DFT results

Calculations on In₃BiSr₂O₈ [R3m] with r²SCAN yield a largest component of the Pockels tensor of 7.24 pm/V, a max. electro-optic FOM (n³r) of 58.2 pm/V and a highest n³r normalized by the relative permittivity in the field direction of 6.07 pm/V.